* YB₆ in Pm3̄m, inner-shell 1s electrons of B atoms, reference: ZrB2, in space group 191: r2SCAN Fermi-level-referenced binding energy (BE) 187.93 eV, core-level shift 0.03 eV, initial-state BE shift -0.14 eV, final-state part of the XPS binding energy shift 0.17 eV
* antiperovskite Sc₃InN in Pm3̄m, inner-shell 3d electrons of In atoms, reference: indium, in space group 139: r2SCAN Fermi-level-referenced binding energy (BE) 443.51 eV, core-level shift -0.39 eV, initial-state BE shift -0.38 eV, final-state part of the XPS binding energy shift -0.01 eV